Computed values

| crystal | space group | theory | result |
|---|---|---|---|
| mercury zinc selenide HgZn₃Se₄ | I4̄2m | r2SCAN | unit cell volume 387.8 Å³; number of formula units Z 2; volume per atom 24.24 Å³ |
| Ca2GaSiC6 | R3m | r2SCAN | unit cell volume (hexagonal axes) 419.1 Å³; number of formula units Z 3 |
| titanium vanadium palladium antimonide TiV₄PdSb₂ | P4̄m2 | r2SCAN | volume of the conventional unit cell 127.8 Å³; number of formula units Z 1 |
| GeSnC3 | R-3m | optB88-vdW | unit cell volume (hexagonal axes, 30 atoms) 392.5 Å³ |
| Ta2SiGe | Cmmm | r2SCAN | volume of the conventional unit cell 129.3 Å³; number of atoms in the cell 8 |
| zirconium gallium aluminum carbide Zr₄GaAlC₂ | P6̄m2 | PBEsol | volume of the conventional unit cell 134.7 Å³; number of formula units Z 1 |
| lithium nickel oxide Li₄Ni₅O₁₀ | P1̄ | r2SCAN+U | unit cell volume (Z = 1) 166.2 Å³; volume per atom 8.750 Å³ |
| Mn-Co-Pt-Sn compound MnCoPtSn | P4₂/mmc | r2SCAN | cell volume V (Z = 2) 121.3 Å³ |
| Li-Pt-Al compound Li₂PtAl | F4̄3m | AM05 | unit cell volume 215.2 Å³; number of atoms in the cell 16; volume per atom 13.45 Å³ |
| Na₅PO₄Te | P4/nmm | MACE-MPA-0 (machine-learned potential) | volume of the unit cell 423.6 Å³; number of atoms in the cell 22; volume per atom 19.25 Å³ |
| CuBC₄N₄ | P4̄3m | PBEsol | cell volume V (Z = 1) 155.2 Å³ |
| λ-LaBO₃ | - | PBE | volume of the conventional unit cell (Z = 4) 260.8 Å³ |
| CsPbF3 | R3c | r2SCAN | unit cell volume (hexagonal axes) 662.4 Å³; number of atoms in the cell 30 |
| rubidium palladium telluride Rb₂Pd₃Te₄ | Fmmm | r2SCAN | volume of the unit cell (36 atoms) 1160 Å³ |
| iron titanium oxide Fe₂TiO₄ | P2/c | r2SCAN+U | volume of the unit cell 156.7 Å³; number of atoms in the cell 14; volume per atom 11.19 Å³ |
| orthorhombic ZnSiN2 | Pna21 | revPBE | volume of the conventional unit cell (Z = 4) 171.5 Å³ |
| Hf-Ag-Cd compound Hf₂AgCd | P4mm | r2SCAN | unit cell volume 81.72 Å³; number of atoms in the cell 4 |
| zinc-blende SnSi | - | PET-MAD-S 1.6 (machine-learned potential) | unit cell volume 219.1 Å³; number of atoms in the cell 8; volume per atom 27.39 Å³ |
| strontium titanium oxide SrTiO₃ | Amm2 | SevenNet-l3i5 (machine-learned potential) | unit cell volume 123.7 Å³; number of atoms in the cell 10 |
| Al₄Ga₂InSc₃N₁₀ | C2 | PBEsol | volume of the unit cell 486.8 Å³; number of formula units Z 2; volume per atom 12.17 Å³ |
| LiHF₂ | I4/mcm | PET-OMAD-S (machine-learned potential) | unit cell volume (Z = 4) 122.8 Å³ |
| zirconium nickel silicide ZrNi₂Si₂ | I4/mmm | SevenNet-l3i5 (machine-learned potential) | unit cell volume (Z = 2) 138.1 Å³ |
| hafnium tin oxide HfSn₃O₈ | P4̄2m | vdW-DF | cell volume 148.6 Å³; number of formula units Z 1 |
| CClN | P4/nmm | rVV10 | cell volume 119.6 Å³; number of atoms in the cell 6 |